First-principles data

SnY4SbSe2 (P2/m) was studied in r2SCAN+rVV10, where its E above hull equals 22 meV/atom, its cohesive energy of the solid equals 5.24 eV per atom, its DOS(EF) equals 0.24 per eV per atom, its bare Sommerfeld coefficient equals 4.64 mJ/(mol K²), its crystallographic density Dx equals 5.83 g/cm3 and its E_form (SOC) equals -1.615 eV per atom.

LaPtSnH2 (P63/mmc) was studied in r²SCAN, where its E above hull equals 0.0 meV/atom, its cohesive energy of the solid equals 4.34 eV per atom, its DOS(EF) equals 0.24 per eV per atom, its bare Sommerfeld coefficient equals 2.80 mJ/(mol K²), its crystallographic density Dx equals 9.40 g/cm3 and its E_form (SOC) equals -0.830 eV per atom.

Within r²SCAN, Co3Ni (I4/mmm) is found to have an E above hull of 17 meV/atom, a cohesive energy of the solid of 4.71 eV per atom, a DOS(EF) of 0.67 per eV per atom, a bare Sommerfeld coefficient of 6.28 mJ/(mol K²) and a crystallographic density Dx of 9.14 g/cm3.

V2O4B (P2_1/c) was studied in r2SCAN+U, where its E above hull equals 7 meV/atom, its DOS(EF) equals 0.36 per eV per atom, its bare Sommerfeld coefficient equals 5.88 mJ/(mol K²) and its crystallographic density Dx equals 4.29 g/cm3.

Mo6Ta2Ti (P-31m) was studied in r²SCAN, where its E above hull equals 60 meV/atom, its cohesive energy of the solid equals 6.16 eV per atom, its DOS(EF) equals 0.64 per eV per atom, its bare Sommerfeld coefficient equals 13.68 mJ/(mol K²), its crystallographic density Dx equals 11.28 g/cm3 and its E_form (SOC) equals -0.118 eV per atom.

Within r²SCAN, CuMnSb2 (Amm2) is found to have an E above hull of 150 meV/atom, a cohesive energy of the solid of 3.02 eV per atom, a DOS(EF) of 0.45 per eV per atom, a bare Sommerfeld coefficient of 4.28 mJ/(mol K²), a crystallographic density Dx of 7.72 g/cm3 and an E_form (SOC) of 0.035 eV per atom.

Zn2Ni3Si (Cmmm) was studied in r²SCAN, where its E above hull equals 18 meV/atom, its cohesive energy of the solid equals 3.95 eV per atom, its DOS(EF) equals 0.45 per eV per atom, its bare Sommerfeld coefficient equals 6.30 mJ/(mol K²) and its crystallographic density Dx equals 8.17 g/cm3.

Ca2Sr (Cmcm) was studied in r²SCAN, where its E above hull equals 0.0 meV/atom, its cohesive energy of the solid equals 1.99 eV per atom, its DOS(EF) equals 0.52 per eV per atom, its bare Sommerfeld coefficient equals 3.66 mJ/(mol K²) and its crystallographic density Dx equals 1.96 g/cm3.

Al4AuSr2Si3 (P-4m2) was studied in r²SCAN, where its E above hull equals 111 meV/atom, its cohesive energy of the solid equals 3.91 eV per atom, its DOS(EF) equals 0.26 per eV per atom, its bare Sommerfeld coefficient equals 6.2 mJ/(mol K²), its crystallographic density Dx equals 4.53 g/cm3 and its E_form (SOC) equals -0.375 eV per atom.

Within r²SCAN, Ni2Ag2AsO6 (C2/m) is found to have an E above hull of 35 meV/atom, a cohesive energy of the solid of 4.14 eV per atom, a DOS(EF) of 0.35 per eV per atom, a bare Sommerfeld coefficient of 9.2 mJ/(mol K²) and a crystallographic density Dx of 6.22 g/cm3.

AlNiZr (P-62c) was studied in r²SCAN, where its E above hull equals 0.0 meV/atom, its cohesive energy of the solid equals 5.32 eV per atom, its DOS(EF) equals 0.38 per eV per atom, its bare Sommerfeld coefficient equals 2.67 mJ/(mol K²) and its crystallographic density Dx equals 6.18 g/cm3.

Within r²SCAN, SnPd7P2Te2 (I4/mmm) is found to have an E above hull of 38 meV/atom, a cohesive energy of the solid of 4.06 eV per atom, a DOS(EF) of 0.32 per eV per atom, a bare Sommerfeld coefficient of 9.0 mJ/(mol K²), a crystallographic density Dx of 8.80 g/cm3 and an E_form (SOC) of -0.445 eV per atom.

Sn2ZnPdBa (I-4m2) was studied in r²SCAN, where its E above hull equals 67 meV/atom, its cohesive energy of the solid equals 3.41 eV per atom, its DOS(EF) equals 0.37 per eV per atom, its bare Sommerfeld coefficient equals 4.35 mJ/(mol K²), its crystallographic density Dx equals 7.17 g/cm3 and its E_form (SOC) equals -0.587 eV per atom.

Within r2SCAN+rVV10, PtCa6Sb2 (P-62m) is found to have an E above hull of 47 meV/atom, a cohesive energy of the solid of 3.71 eV per atom, a DOS(EF) of 0.46 per eV per atom, a bare Sommerfeld coefficient of 9.72 mJ/(mol K²), a crystallographic density Dx of 4.29 g/cm3 and an E_form (SOC) of -0.931 eV per atom.

Zn5Ag2Cu (I4/mmm) was studied in r²SCAN, where its E above hull equals 34 meV/atom, its cohesive energy of the solid equals 2.17 eV per atom, its DOS(EF) equals 0.21 per eV per atom, its bare Sommerfeld coefficient equals 4.00 mJ/(mol K²) and its crystallographic density Dx equals 8.77 g/cm3.

Ca3Ga2Al9 (Immm) was studied in r²SCAN, where its E above hull equals 65 meV/atom, its cohesive energy of the solid equals 3.40 eV per atom, its DOS(EF) equals 0.32 per eV per atom, its bare Sommerfeld coefficient equals 10.5 mJ/(mol K²) and its crystallographic density Dx equals 2.96 g/cm3.